DFT results

When Tutton's salt (NH4)2Co(SO4)2·6H2O is calculated with r2SCAN+U+rVV10, the volume magnetization μ0M is 0.11 T.
We ran r2SCAN+rVV10 on Tl2AcPuS4 (space group P2/m, #10) and found that its volume magnetization μ0M is 0.25 T.
We ran DFT (r2SCAN) on LiCa3PtO6 (space group R-3c, #167) and found that its volume magnetization μ0M is 0.088 T and its spin polarisation P(EF) is -90 %.
When Sr6Sb2AsS (space group P21/c, #14) is calculated with r2SCAN+rVV10, the volume magnetization μ0M is 0.032 T and the spin polarisation P(EF) is 96 %.